Simulation summary

We ran HSE03 on a substitutional Cl atom (Cl_C) in diamond (carbon) (1/54 substitution) (remark: doubtful) and found that its total spin magnetic moment of the cell is 0.500 μ_B and its largest local magnetic moment (spin contribution) is 0.060 μ_B. When substitutional Sb on the S site (Sb_S) (site 1 of 3) in γ-lithium orthothiophosphate (1/16 substitution) is calculated with r²SCAN, the total spin magnetic moment of the cell is 1 μ_B and the largest local magnetic moment (spin contribution) is 0.309 μ_B. When Te substituting for I (site 2 of 5) in Y6NiI10 in P-1 (5% Te) is calculated with r²SCAN+rVV10, the total spin magnetic moment of the cell is 1 μ_B and the largest local magnetic moment (spin contribution) is 0.070 μ_B. We ran r²SCAN on substitutional O on the F site (O_F) (site 3 of 5) in HPb2PF10 in P-1 (dopant: O, 5%) and found that its total spin magnetic moment of the cell is 1 μ_B and its largest local magnetic moment (spin contribution) is 0.935 μ_B. When Co substituting for Zr in cubic BaZrO3 in Pm-3m (1 in 8) is calculated with r²SCAN (remark: doubtful), the total spin magnetic moment of the cell is 5 μ_B and the largest local magnetic moment (spin contribution) is 3.280 μ_B. We ran GGA-PBEsol on a neutral missing K atom (V_K) in KMgBi in P4/nmm (calculated in a cell of 24 atoms) (remark: doubtful) and found that its total spin magnetic moment of the cell is 0.156 μ_B and its largest local magnetic moment (spin contribution) is 0.011 μ_B. When substitutional Se on the Ag site (Se_Ag) in stannite silver zinc tin sulfide (1/10 substitution) is calculated with r²SCAN (remark: doubtful: the moment doesn't fit the electron count, so bands are partly filled on this k-mesh), the total spin magnetic moment of the cell is 0.750 μ_B and the largest local magnetic moment (spin contribution) is 0.135 μ_B. We ran GGA-PBEsol on a neutral O interstitial (O_i) in MgZrGe2O7 in C2 (calculated in a cell of 33 atoms) and found that its total spin magnetic moment of the cell is 2 μ_B and its largest local magnetic moment (spin contribution) is 1.191 μ_B. We ran r²SCAN on substitutional Re on the Cu site (Re_Cu) in copper zinc tin sulfide in I-42m (1/8 substitution) (remark: doubtful: the moment doesn't fit the electron count, so bands are partly filled on this k-mesh) and found that its total spin magnetic moment of the cell is 0.741 μ_B and its largest local magnetic moment (spin contribution) is 0.265 μ_B. We ran r²SCAN+rVV10 on a neutral In vacancy (site 1 of 2) in In2Ga6N7As in P3m1 (48-atom cell) (remark: doubtful: the moment doesn't fit the electron count, so bands are partly filled on this k-mesh) and found that its total spin magnetic moment of the cell is 1.954 μ_B and its largest local magnetic moment (spin contribution) is 0.469 μ_B. We ran LDA on substitutional Sb on the S site (Sb_S) (site 1 of 2) in GaAlS3 in R32 (1/24 substitution) and found that its total spin magnetic moment of the cell is 0.991 μ_B and its largest local magnetic moment (spin contribution) is 0.446 μ_B. When a neutral missing F atom (V_F) (4-fold site) in BaSr2ZnF8 in P2/m (calculated in a cell of 36 atoms) is calculated with r²SCAN+rVV10, the total spin magnetic moment of the cell is 1 μ_B and the largest local magnetic moment (spin contribution) is 0.244 μ_B. We ran WC on Cd substituting for Ga (site 2 of 2) in InGa4Te7 in Pmn21 (1 in 8) and found that its total spin magnetic moment of the cell is 1 μ_B and its largest local magnetic moment (spin contribution) is 0.158 μ_B. We ran r²SCAN on substitutional Rh on the Cu site (Rh_Cu) in chalcopyrite copper gallium selenide (1/8 substitution) and found that its total spin magnetic moment of the cell is 2 μ_B and its largest local magnetic moment (spin contribution) is 1.181 μ_B. When a neutral Ni vacancy in NiSeO3 in Pnma (40-atom cell) is calculated with r²SCAN (remark: not the ground state), the total spin magnetic moment of the cell is 12 μ_B and the largest local magnetic moment (spin contribution) is 1.690 μ_B. We ran r²SCAN on a neutral Bi-on-Br antisite defect (Bi_Br) in CsSrBiBr6 in P312 (calculated in a cell of 27 atoms) and found that its total spin magnetic moment of the cell is 2 μ_B and its largest local magnetic moment (spin contribution) is 1.012 μ_B. When substitutional vanadium on the Bi site in Ba2BiTaO6 in R-3 (1/4 substitution) is calculated with r²SCAN, the total spin magnetic moment of the cell is 2 μ_B and the largest local magnetic moment (spin contribution) is 1.714 μ_B. We ran optB88-vdW on substitutional Nb on the In site (Nb_In) in tetragonal AIS (1/10 substitution) (remark: doubtful: the moment doesn't fit the electron count, so bands are partly filled on this k-mesh) and found that its total spin magnetic moment of the cell is 1.896 μ_B and its largest local magnetic moment (spin contribution) is 1.088 μ_B. We ran GGA-PBEsol on substitutional W on the vanadium site (W_V) in ScAgV2O7 in C2 (1/6 substitution) and found that its total spin magnetic moment of the cell is 1 μ_B and its largest local magnetic moment (spin contribution) is 0.244 μ_B. When a neutral missing N atom (V_N) (site 4 of 4) in ordered In1.5Al1.5BN4 in Cmm2 (calculated in a cell of 32 atoms) is calculated with r²SCAN+D3(BJ), the total spin magnetic moment of the cell is 1 μ_B and the largest local magnetic moment (spin contribution) is 0.109 μ_B. When substitutional Sn on the Sb site (Sn_Sb) (site 4 of 5) in Ga3Al3PSb5 in Pmm2 (1/10 substitution) is calculated with GGA-PBEsol (remark: doubtful), the total spin magnetic moment of the cell is 0.105 μ_B and the largest local magnetic moment (spin contribution) is 0.015 μ_B. We ran r²SCAN on Co substituting for Zr in ZrGeO4 in I41/a (10% Co) and found that its total spin magnetic moment of the cell is 5 μ_B and its largest local magnetic moment (spin contribution) is 3.209 μ_B. We ran LDA on substitutional Rh on the Mg site (Rh_Mg) in wurtzite magnesium telluride (1/18 substitution) and found that its total spin magnetic moment of the cell is 3 μ_B and its largest local magnetic moment (spin contribution) is 1.518 μ_B. When a neutral Ti-on-La antisite defect (Ti_La) in LaTi2FeO6 in R3 (calculated in a cell of 40 atoms) is calculated with HSE (remark: doubtful), the total spin magnetic moment of the cell is 13 μ_B and the largest local magnetic moment (spin contribution) is 3.693 μ_B.